Computed values

Calculations on CrGa₄ in Im3̄m with MACE-MPA-0 (machine-learned potential) yield a conventional cell volume (Z = 2) of 183.5 Å³ and a volume per atom of 18.35 Å³. Calculations on CsNa₂VO₄ in I4̄2m with GGA-PBEsol yield a conventional cell volume (16 atoms) of 264.8 Å³. With r²SCAN+U, we obtain for Rb2CeCoO4 in I-4 a conventional cell volume (16 atoms) of 304.6 Å³. With r²SCAN, we obtain for AlTi7N8 in P4/mmm a conventional cell volume (16 atoms) of 149.8 Å³ and a volume per atom of 9.360 Å³. Calculations on HfSiC₂ in P6₃mc with GGA-PBEsol yield a conventional cell volume (16 atoms) of 207.7 Å³. With PET-OMAD-S (machine-learned potential), we obtain for TaW₂ in Fmmm a conventional cell volume (Z = 4) of 195.2 Å³. With r²SCAN, we obtain for TaRh₅In₄ in P4/mmm a conventional cell volume of 163.7 Å³, a number of formula units Z of 1 and a volume per atom of 16.37 Å³. Calculations on Be₃As₂ in P4₂/nmc with r²SCAN+rVV10 yield a conventional cell volume (Z = 8) of 589.6 Å³ and a volume per atom of 14.74 Å³. With SG4, we obtain for InGa₃Sb₂As₂ in Pm a conventional cell volume of 214.0 Å³ and a number of formula units Z of 1. With GGA-PBEsol, we obtain for RuCu₂Al₃ in P4/mmm a conventional cell volume of 78.26 Å³ and a number of atoms in the cell of 6. With r²SCAN, we obtain for BiTaO4 in Pnna a conventional cell volume of 332.9 Å³, a number of formula units Z of 4 and a volume per atom of 13.87 Å³. With SevenNet-0 (machine-learned potential), we obtain for Sn7S3SeTe3 in R3m a conventional cell volume (hexagonal axes) of 1221 Å³ and a number of formula units Z of 3.